GdAgZnP2 (space group P3m1) | DFT-r2SCAN | electron mass (in the ab plane): 0.53 m_e | electron mass (along c): 0.48 m_e
KAgBiCl5 (space group C2/c) | r²SCAN+rVV10 | electron mass (along c): 0.40 m_e | electron mass (normal to the bc plane): 10 m_e | electron mass (along b): 43 m_e